Simulation summary

| compound | space group | system | theory | remark | result |
|---|---|---|---|---|---|
| BaS3 | P-421m | P on S's site, site 2c at 0 0.5 0.21, in the growth that favours it most | r2SCAN+rVV10 with HSE06 band edges | - | ΔEf(q = +1) with the Fermi energy at the VBM 1.41 eV; ΔEf(q = 0) with the Fermi energy at the VBM 2.03 eV; ΔEf(q = -1) with the Fermi energy at the VBM 3.08 eV |
| Sr2BaO3 | Immm, No. 71 | Cl_O defect, Wyckoff site 4j, x = 0.5, y = 0, z = 0.18, optimal growth conditions for forming the defect | r2SCAN with HSE06 band edges | further charges may be stable | ΔEf(q = 0) with the Fermi energy at the VBM 2.23 eV |